DFT results

crystal; symmetry; method; result
Y5PtAu4; P4/mmm; DFT (r2SCAN); "Y 4d PDOS at EF (states/eV/Y atom) 0.62; Pt 5d PDOS at EF (states/eV/Pt atom) 0.22; Au 5d PDOS at EF (states/eV/Au atom) 0.081"
orthorhombic Al5Y3; Cmcm, no. 63; DFT (r2SCAN); "Y 4d PDOS at EF (states/eV/Y atom) 0.81; Al 3p PDOS at EF (states/eV/Al atom) 0.30"
CsPbFe2Cl8; P-1; r2SCAN+U+rVV10; "Pb 6s PDOS at EF (states/eV/Pb atom) 0.025; Pb 6p PDOS at EF (states/eV/Pb atom) 0.070; Fe 3d PDOS at EF (states/eV/Fe atom) 3.02; Cl 3p PDOS at EF (states/eV/Cl atom) 0.17"
tetragonal RuCoZr2; P4/mmm, no. 123; DFT (r2SCAN); "Zr 4d PDOS at EF (states/eV/Zr atom) 0.53; Co 3d PDOS at EF (states/eV/Co atom) 0.21; Ru 4d PDOS at EF (states/eV/Ru atom) 0.24"
monoclinic Al2Ga6Sc; P2_1/c, no. 14; DFT (r2SCAN); "Sc 3d PDOS at EF (states/eV/Sc atom) 0.61; Ga 4s PDOS at EF (states/eV/Ga atom) 0.057; Ga 4p PDOS at EF (states/eV/Ga atom) 0.22; Al 3p PDOS at EF (states/eV/Al atom) 0.18"
tetragonal AgPd3; I4/mmm, no. 139; DFT (r2SCAN); "Pd 4d PDOS at EF (states/eV/Pd atom) 1.26; Ag 4d PDOS at EF (states/eV/Ag atom) 0.11"
FeRu5Al6; Immm; DFT (r2SCAN); "Fe 3d PDOS at EF (states/eV/Fe atom) 0.39; Ru 4d PDOS at EF (states/eV/Ru atom) 0.42; Al 3p PDOS at EF (states/eV/Al atom) 0.12"
Pd4Al3; R-3; DFT (r2SCAN); "Pd 4d PDOS at EF (states/eV/Pd atom) 0.25; Al 3p PDOS at EF (states/eV/Al atom) 0.34"
orthorhombic Zn3AuNi2Zr2Hf; Amm2, no. 38; DFT (r2SCAN); "Hf 5d PDOS at EF (states/eV/Hf atom) 0.81; Zr 4d PDOS at EF (states/eV/Zr atom) 0.88; Ni 3d PDOS at EF (states/eV/Ni atom) 0.34; Au 5d PDOS at EF (states/eV/Au atom) 0.068; Zn 3d PDOS at EF (states/eV/Zn atom) 0.009"
monoclinic NpNiCsSe3; P2_1/m, no. 11; r2SCAN+rVV10; "Ni 3d PDOS at EF (states/eV/Ni atom) 0.46; Np 6d PDOS at EF (states/eV/Np atom) 0.063; Np 5f PDOS at EF (states/eV/Np atom) 0.80; Se 4p PDOS at EF (states/eV/Se atom) 0.11"
orthorhombic Ga2ZnMg; Cmcm, no. 63; DFT (r2SCAN); "Zn 3d PDOS at EF (states/eV/Zn atom) 0.012; Ga 4s PDOS at EF (states/eV/Ga atom) 0.092; Ga 4p PDOS at EF (states/eV/Ga atom) 0.30"
hexagonal Sn3Rh9La3Si2; P-62m, no. 189; DFT (r2SCAN); "La 5d PDOS at EF (states/eV/La atom) 0.18; La 4f PDOS at EF (states/eV/La atom) 0.016; Rh 4d PDOS at EF (states/eV/Rh atom) 0.19; Sn 5s PDOS at EF (states/eV/Sn atom) 0.033; Sn 5p PDOS at EF (states/eV/Sn atom) 0.13; Si 3p PDOS at EF (states/eV/Si atom) 0.12"